Crystal, Space group, System, Method, Computed width of the largest electronic gap close to EF [eV], Computed HOMO-LUMO gap [eV]
tetragonal RbLiTe, "P4/nmm, tetragonal", "neutral vacant tellurium site, 48-atom host supercell", HISS, 2.203, 1.321